DFT results

* B1 PrAs, dilute Sr impurity: r2SCAN+rVV10 (remark: it replaces Pr; with a chemical potential of -3.55 eV for the replaced atom) heat of solution from its element -2.23 eV
* B2 FeCo, dilute Au impurity: r2SCAN (remark: it replaces Fe; with a chemical potential of -0.43 eV for the replaced atom) heat of solution from its element 0.97 eV
* 1T-VS2, dilute Cu impurity: r2SCAN+rVV10 (remark: it replaces V; with a chemical potential of -3.08 eV for the replaced atom) heat of solution from its element 0.66 eV
* eta-W3Fe3N, dilute Cu impurity: r2SCAN (remark: it replaces Fe; with a chemical potential of 0.0 eV for the replaced atom) heat of solution from its element 0.35 eV
* Sc2Rh5ZnB2 (space group P4/mbm, no. 127), dilute N_B: r2SCAN (remark: with a chemical potential of -1.27 eV for the replaced atom) heat of solution from its element 1.28 eV
* Zr4CuP (space group P4/mcc, no. 124), dilute Ba impurity: r2SCAN (remark: it replaces Cu; with a chemical potential of -0.27 eV for the replaced atom) heat of solution from its element 2.61 eV
* L12-ordered Cu3Ag, dilute Al impurity: r2SCAN (remark: it replaces Ag; with a chemical potential of 0.0 eV for the replaced atom) heat of solution from its element -1.03 eV